| formula | space group | system | functional | remark | result | measured |
|---|---|---|---|---|---|---|
| monoclinic AuPd3Mg2 | P21/m | - | r2SCAN+rVV10 | - | computed E_gap 0.00 eV | - |
| Nb4O5(201) [P42/nmc]/WSe2(0001) [P63/mmc] | - | - | r2SCAN+rVV10 with HSE06 band edges | this method failed a lab check: a barrier's change between two metals on one substrate | Schottky barrier Φ_n 0.27 eV; Schottky barrier Φ_p 1.15 eV | - |
| monoclinic MnBiGeO5 | C2/c | - | r2SCAN+U | - | largest sphere-integrated spin magnetic moment 3.33 Bohr magnetons; energy difference E_non-AM − E_AM between the most stable non-altermagnetic and altermagnetic orders -11 meV per magnetic atom | - |
| tetragonal Al7CuCa2 | P-4m2 | - | DFT (r2SCAN) | - | plasma energy 4.25 eV; rms electron group velocity at E_F 8.13 ×10⁵ m/s; ρ_0λ product 23.2 ×10⁻¹⁶ Ω m²; min. plasma freq. 1.71 eV; ħω_p (max) 5.07 eV; resistivity scaling figure of merit ρλ for the best axis 16.7 ×10⁻¹⁶ Ω m² | - |
| triclinic P2TeO7 | P-1 | - | DFT (r2SCAN) | - | hole DOS effective mass 4.4 m_0; N_V (300 K) 2.3e+20 cm^-3; energy separation between the two highest valence bands 0.13 eV | - |
| hexagonal Sn2In3PtBa3 | P-62m | - | DFT (r2SCAN) | - | occupation n_5p per In atom 2.2; centroid of the occupied In 5p PDOS (E_F = 0) -2.63 eV; occupation n_5s per Sn atom 1.6; centroid of the occupied Sn 5s PDOS (E_F = 0) -6.77 eV; occupation n_5p per Sn atom 3.4; centroid of the occupied Sn 5p PDOS (E_F = 0) -1.45 eV | - |
| monoclinic PdF5 | C2/c | - | r2SCAN+rVV10 | - | K/G 1.68; P-wave velocity V_P 3.36 km s⁻¹; transverse sound velocity 1.93 km s⁻¹; Debye velocity 2.15 km s⁻¹; Debye temp. 279 K; minimum lattice thermal conductivity κ_min 0.76 W/m-K | - |
| tetragonal Al2CuPt2NiTi2 | P-4m2 | - | DFT (r2SCAN) | - | ρλ figure of merit along the worst transport axis 35.6 ×10⁻¹⁶ Ω m² | - |
| trigonal CaMnP2O8 | P-3 | - | r2SCAN+U | - | K/G 1.57; P-wave velocity V_P 6.07 km s⁻¹; transverse sound velocity 3.56 km s⁻¹; Debye velocity 3.95 km s⁻¹; Debye temp. 526 K; minimum lattice thermal conductivity κ_min 1.5 W/m-K | - |
| monoclinic Sr2CN2Cl2 | C2/m | holes | r2SCAN+SOC | - | peak thermoelectric power factor per relaxation time at 300 K 22 ×10¹⁰ W/(m K² s); peak thermoelectric power factor per relaxation time at 600 K 29 ×10¹⁰ W/(m K² s); peak thermoelectric power factor per relaxation time at 900 K 28 ×10¹⁰ W/(m K² s) | - |
| orthorhombic Cu3Ba2O5 | Immm | - | DFT (r2SCAN) | - | one-dimensional r.m.s. amplitude of vibration of barium atoms at 0 K 0.037 Å; one-dimensional r.m.s. amplitude of vibration of copper atoms at 0 K 0.042 Å; one-dimensional r.m.s. amplitude of vibration of oxygen atoms at 0 K 0.062 Å | - |
| monoclinic AlInZnAs2Te | Cm | - | r2SCAN+rVV10 | - | heat of formation -0.47 eV per atom | - |
| AgZnAsS3 | Cc | electrons | r2SCAN+SOC | - | maximum S²σ/τ at 300 K for abs(S) ≥ 100 μV/K 18 ×10¹⁰ W/(m K² s) | - |
| NiAs-type PtSb | P63/mmc | - | DFT (r2SCAN) | - | interband ε_2 at 0.5 eV 47; interband ε_2 at 0.75 eV 47; interband ε_2 at 1 eV 49; interband ε_2 at 1.25 eV 37; interband ε_2 at 1.5 eV 32; interband ε_2 at 2 eV 17 | - |
| NaMgAs(101) [P4/nmm] on top of TeO2(100) [P41212] | - | - | r2SCAN+rVV10 with HSE06 band edges | - | valence-band edge of the film above that of the substrate 2.24 eV; conduction-band edge of the film above that of the substrate -0.129 eV | - |
| tetragonal praseodymium oxybromide | P4/nmm | N at the O position | hybrid DFT (HSE06) | 4f levels left out | trap level E_t − E_v (2+/0) 1.46 eV; trap depth E_c − E_t (2+/0) 4.07 eV; acceptor ionization energy (0/-) 1.65 eV; trap depth E_c − E_t (0/-) 3.88 eV | - |
| monoclinic Ni2LaMgAs2 | C2/m | Cd at the Mg position, 1 out of 4 | DFT (LDA) | - | density of states within about 0.4 eV of the Fermi energy 0.498 states/eV per atom | - |
| rhombohedral IrSF | R3m | - | r2SCAN+rVV10 | - | pressure coefficient of the band gap dE_g/dP -81.9 meV/GPa; computed ∂E_g/∂(ln V) 3.63 eV; computed rate of change of the minimum vertical gap with the natural logarithm of volume 0.22 eV; bulk modulus under hydrostatic loading 44.3 GPa | - |
| rock salt lithium bromide | Fm-3m | with r2SCAN cell and atomic positions | an optimally tuned hybrid with spin-orbit coupling | - | computed E_gap 7.77 eV | band gap = 7.6 eV (NaCl structure) |
| Cu3SF2 | Imm2 | - | DFT (r2SCAN) | - | intensity reflection coefficient at 450 nm 18 %; intensity reflection coefficient at 550 nm 27 %; intensity reflection coefficient at 633 nm 34 %; intensity reflection coefficient at 650 nm 36 % | - |
| Ti5CuSb3 | P63/mcm | - | DFT (r2SCAN) | - | rigidity modulus 76.1 GPa; Young modulus 191 GPa; Poisson coefficient 0.25; mass per unit volume 7.05 g/cm³; bulk modulus under hydrostatic loading 129 GPa; universal anisotropy 0.13 | - |
| Fe0.75Sc0.25F3 | R-3c | random alloy | hybrid DFT (HSE06) | - | computed E_gap 5.44 eV | - |
| monoclinic YRbP4O12 | P21/c | - | r2SCAN shifted to the HSE06 gap | - | direct absorption edge (α = 1 μm⁻¹) 8.18 eV; computed energy difference ΔE (absorption onset minus band gap) 0.61 eV; direct absorption edge (α = 10 μm⁻¹) 8.46 eV; direct optical absorption coefficient α at λ = 589 nm 0.00 per μm; ideal solar cell efficiency for a 0.5 μm thick absorber with direct absorption only 0.0 % | - |
| monoclinic Al3InN3P | Pm | - | hybrid DFT (HSE06) | doubtful: it includes the strain energy of another functional's geometry | heat of formation -0.82 eV per atom | - |